First-principles data

Task: estimate the r2SCAN result for La2Pt3Al4Si2 (No. 65).
Answer: Bader volume averaged over La sites 21.2 Å3, Bader volume averaged over Pt sites 33.8 Å3, Bader volume averaged over Al sites 7.3 Å3 and Bader volume averaged over Si sites 20.7 Å3

Q: What does r2SCAN+rVV10 give for Sr4PdBi2Sb2 (No. 12)?
A: The Bader volume averaged over Sr sites is 21.2 Å3, the Bader volume averaged over Pd sites is 30.1 Å3, the Bader volume averaged over Bi sites is 44.1 Å3 and the Bader volume averaged over Sb sites is 45.9 Å3.

Task: estimate the r2SCAN+rVV10 result for SrCeAsP (No. 160).
Answer: Bader volume averaged over Sr sites 19.7 Å3, Bader volume averaged over Ce sites 20.4 Å3, Bader volume averaged over As sites 35.7 Å3 and Bader volume averaged over P sites 33.8 Å3

Q: What does r2SCAN+U give for ordered Mg0.5Zn0.5MnO3 (No. 146)?
A: The Bader volume averaged over Mg sites is 4.6 Å3, the Bader volume averaged over Zn sites is 8.9 Å3, the Bader volume averaged over Mn sites is 6.6 Å3 and the Bader volume averaged over O sites is 11.7 Å3.

Q: What does r2SCAN+rVV10 give for NaZr2AsTe2 (R-3m)?
A: The Bader volume averaged over Na sites is 9.7 Å3, the Bader volume averaged over Zr sites is 15.1 Å3, the Bader volume averaged over As sites is 26.7 Å3 and the Bader volume averaged over Te sites is 41.5 Å3.

Q: What does r2SCAN+rVV10 give for Ba2Sr3Bi3 (No. 193)?
A: The Bader volume averaged over Ba sites is 29.8 Å3, the Bader volume averaged over Sr sites is 27.1 Å3 and the Bader volume averaged over Bi sites is 59.8 Å3.

Task: estimate the r2SCAN result for Ag2Au4Ga3 (Cmce).
Answer: Bader volume averaged over Ag sites 18.4 Å3, Bader volume averaged over Au sites 21.2 Å3 and Bader volume averaged over Ga sites 13.9 Å3

Q: What does r2SCAN give for Fe2Pt9In (P4/mmm)?
A: The Bader volume averaged over Fe sites is 9.5 Å3, the Bader volume averaged over Pt sites is 16.7 Å3 and the Bader volume averaged over In sites is 12.8 Å3.

Q: What does r2SCAN+rVV10 give for C16H14N2O4 (P-1)?
A: The Bader volume averaged over C sites is 9.7 Å3, the Bader volume averaged over H sites is 5.2 Å3, the Bader volume averaged over O sites is 17.4 Å3 and the Bader volume averaged over N sites is 14.4 Å3.

Q: What does r2SCAN+U give for terbium chromate(V) (No. 98)?
A: The Bader volume averaged over Tb sites is 13.3 Å3, the Bader volume averaged over Cr sites is 7.6 Å3 and the Bader volume averaged over O sites is 14.7 Å3.

Task: estimate the r2SCAN+rVV10 result for Cs7Fe4Te8 (No. 9).
Answer: Bader volume averaged over Cs sites 41.2 Å3, Bader volume averaged over Fe sites 13.9 Å3 and Bader volume averaged over Te sites 52.2 Å3

Task: estimate the r2SCAN result for CaSc3(BO3)4 (R32).
Answer: Bader volume averaged over Ca sites 12.6 Å3, Bader volume averaged over Sc sites 8.4 Å3, Bader volume averaged over B sites 1.5 Å3 and Bader volume averaged over O sites 14.7 Å3